Within r2SCAN, TiCoGe in Pnma, orthorhombic is found to have a μ0M of 0.24 T and a spin polarisation at the Fermi level of -7 %. Within r2SCAN+rVV10, Sr2MnScSe5 in Cmc21, orthorhombic is found to have a μ0M of 0.20 T and a spin polarisation at the Fermi level of 100 %. Within r2SCAN, Ba4SrNb3O12 in Im-3m, cubic is found to have a μ0M of 0.038 T and a spin polarisation at the Fermi level of 80 %. Within r2SCAN, Sr8NiRh2 in P-1, triclinic is found to have a μ0M of 0.014 T and a spin polarisation at the Fermi level of 9 %. Sc9Sn3N2 in P-3m1, trigonal was studied in r2SCAN, where its μ0M equals 0.17 T and its spin polarisation at the Fermi level equals -4 %. Co3Ni12Pt in P4/mmm was studied in r2SCAN, where its μ0M equals 1.01 T and its spin polarisation at the Fermi level equals -71 %. Within r2SCAN, Ag3RuO3F3 in R3, rhombohedral is found to have a μ0M of 0.17 T and a spin polarisation at the Fermi level of 100 %. Co3Ir in Pmmn, orthorhombic was studied in r2SCAN, where its μ0M equals 1.60 T and its spin polarisation at the Fermi level equals -56 %. Within r2SCAN+U, Na2NiGaO4 in P2/m, monoclinic is found to have a μ0M of 0.14 T. AmV2O5 in Pmmn was studied in r2SCAN+U, where its μ0M equals 1.01 T. LaRhAsN in P4/nmm, tetragonal was studied in r2SCAN, where its μ0M equals 0.014 T and its spin polarisation at the Fermi level equals 26 %. Within r2SCAN+rVV10, Al2AmCl8 in P2/c, monoclinic is found to have a μ0M of 0.28 T. Within r2SCAN, U2Ru2Sn in P4/mbm is found to have a μ0M of 0.38 T and a spin polarisation at the Fermi level of 48 %. Within r2SCAN+U, vanadium(IV) oxide in Cc, monoclinic is found to have a μ0M of 0.34 T. Ba3Cu3Sc4O12 in I4/mcm, tetragonal was studied in r2SCAN, where its μ0M equals 0.12 T. KMgNpCl6 in P-31c, trigonal was studied in r2SCAN+U, where its μ0M equals 0.17 T. C12H20CoN10O6 in P-1, triclinic was studied in r2SCAN+rVV10, where its μ0M equals 0.077 T. Within r2SCAN+U, MgIn2CrF6 in I4/mmm is found to have a μ0M of 0.33 T. AgNiTiS3 in P21/m, monoclinic was studied in r2SCAN, where its μ0M equals 0.084 T and its spin polarisation at the Fermi level equals -70 %. K4CeU3S8 in R-3m was studied in r2SCAN+rVV10, where its μ0M equals 0.27 T and its spin polarisation at the Fermi level equals 100 %. Within r2SCAN+U+rVV10, RbPbMn2Br8 in P-3 is found to have a μ0M of 0.27 T and a spin polarisation at the Fermi level of 100 %. Tl2CoCr2Se6 in C2/m, monoclinic was studied in r2SCAN, where its μ0M equals 0.24 T and its spin polarisation at the Fermi level equals 60 %. TaVFe in Imma, orthorhombic was studied in r2SCAN, where its μ0M equals 0.42 T and its spin polarisation at the Fermi level equals 34 %. WFe5Pt6 in Cmmm, orthorhombic was studied in r2SCAN, where its μ0M equals 1.11 T and its spin polarisation at the Fermi level equals -19 %.